According to SevenNet-0+D3(BJ) (machine-learned potential), Nb$_{2}$O$_{5}$ (Cm) has a volume of the unit cell (Z = 6) of 557.9 Å³.

At the SCAN+rVV10 level, AgZn2InO4 (I-42m) shows a volume of the unit cell (16 atoms) of 218.0 Å³ and a volume per atom of 13.63 Å³.

According to DFT (PBEsol), Cd$_{3}$MgS$_{3}$Te (P3m1) has a volume of the unit cell of 210.4 Å³ and a number of formula units Z of 1.

According to WC, CaAuGaAl$_{2}$ (I4mm) has a volume of the unit cell of 197.2 Å³ and a number of formula units Z of 2.

At the SevenNet-0+D3(BJ) (machine-learned potential) level, Rb$_{2}$AlGaO$_{4}$ (I$\bar{4}$m2) shows a volume of the unit cell of 278.1 Å³ and a number of formula units Z of 2.

According to r2SCAN meta-GGA, ordered HgS$_{0.5}$Se$_{0.25}$Te$_{0.25}$ (I$\bar{4}$2m) has a volume of the unit cell of 468.0 Å³ and a number of atoms in the cell of 16.

At the r2SCAN+U level, Na$_{2}$AgCr$_{2}$O$_{8}$ (P2$_{1}$/c) shows a volume of the unit cell of 377.5 Å³ and a number of atoms in the cell of 26.

At the r2SCAN meta-GGA level, Mn$_{5}$GeSi$_{2}$ (Amm2) shows a volume of the unit cell (32 atoms) of 417.9 Å³ and a volume per atom of 13.06 Å³.

At the HSE06+D3 level, La$_{2}$SeS$_{2}$ (Pnma) shows a volume of the unit cell of 494.4 Å³ and a number of atoms in the cell of 20.

According to r2SCAN meta-GGA, MgNi$_{6}$Sn (P$\bar{6}$m2) has a volume of the unit cell (Z = 1) of 97.92 Å³.

According to DFT (PBEsol), BiAsSe (Pnma) has a volume of the unit cell (Z = 4) of 300.8 Å³.

At the r2SCANh level, La$_{3}$AlSe$_{6}$ (Cmc2$_{1}$) shows a volume of the unit cell of 1183 Å³, a number of atoms in the cell of 40 and a volume per atom of 29.57 Å³.

According to revPBE, CrP$_{4}$ (C2/c) has a volume of the unit cell of 304.4 Å³ and a number of formula units Z of 4.

At the r2SCAN+D3(BJ) level, MoSnS$_{4}$ (P$\bar{6}$m2) shows a volume of the unit cell of 120.4 Å³ and a number of atoms in the cell of 6.

At the r2SCAN meta-GGA level, MnCoPt$_{6}$Ni$_{6}$ (Cm) shows a volume of the unit cell of 370.8 Å³, a number of atoms in the cell of 28 and a volume per atom of 13.24 Å³.

According to HSE06 hybrid DFT, Zr8AgAuGa2 (P422) has a volume of the unit cell (Z = 1) of 249.6 Å³.

At the DFT (PBEsol) level, La$_{4}$Zr$_{3}$O$_{12}$ (R$\bar{3}$) shows a volume of the unit cell (hexagonal axes, Z = 3) of 770.2 Å³.

According to r2SCAN meta-GGA, V$_{4}$WRu (P4/mmm) has a volume of the unit cell of 81.64 Å³ and a number of atoms in the cell of 6.

At the r2SCAN meta-GGA level, CdHg$_{3}$Te$_{4}$ (I$\bar{4}$2m) shows a volume of the unit cell of 568.0 Å³, a number of formula units Z of 2 and a volume per atom of 35.50 Å³.

According to r2SCAN+rVV10, Rb$_{3}$PaU$_{3}$S$_{8}$ (R$\bar{3}$m) has a volume of the unit cell (hexagonal axes) of 1350 Å³ and a number of formula units Z of 3.

At the r2SCAN+U level, Hg$_{2}$MoF$_{5}$ (C2/m) shows a volume of the unit cell of 295.4 Å³, a number of atoms in the cell of 16 and a volume per atom of 18.46 Å³.

According to r2SCAN meta-GGA, Zn$_{2}$Sc$_{2}$O$_{5}$ (R3m) has a volume of the unit cell (hexagonal axes, 27 atoms) of 329.4 Å³.

At the DFT (PBE) level, Li3SbO4 (Pmn21) shows a volume of the unit cell of 189.0 Å³ and a number of formula units Z of 2.

At the r2SCAN+rVV10 level, half-Heusler PrNiBi shows a volume of the unit cell of 288.2 Å³ and a number of formula units Z of 4.

According to DFT-LDA, ordered In$_{0.625}$Ga$_{0.375}$Te (C2) has a volume of the unit cell (32 atoms) of 906.4 Å³.

According to r2SCAN+D3(BJ), Y$_{3}$CuO (P4/mbm) has a volume of the unit cell (10 atoms) of 200.7 Å³.

According to rev-vdW-DF2, Heusler Pd$_{2}$ZrIn has a volume of the unit cell (Z = 4) of 285.1 Å³.

According to optB86b-vdW, BaMnF$_{4}$ (Cmc2$_{1}$) has a volume of the unit cell (Z = 4) of 378.7 Å³.

At the r2SCAN meta-GGA level, Rb$_{2}$CaH$_{4}$ (I4/mmm) shows a volume of the unit cell of 296.7 Å³, a number of atoms in the cell of 14 and a volume per atom of 21.19 Å³.

At the r2SCAN+rVV10 level, Ca$_{2}$SiI$_{6}$ (R$\bar{3}$) shows a volume of the unit cell (hexagonal axes) of 1032 Å³, a number of atoms in the cell of 27 and a volume per atom of 38.22 Å³.

At the r2SCAN meta-GGA level, CdCl2-type CoCl2 (R-3m) shows a volume of the unit cell (hexagonal axes, Z = 3) of 195.4 Å³ and a volume per atom of 21.71 Å³.

At the MACE-MPA-0 (machine-learned potential) level, AuYO$_{2}$ (P3m1) (remark: doubtful) shows a volume of the unit cell of 66.57 Å³ and a number of atoms in the cell of 4.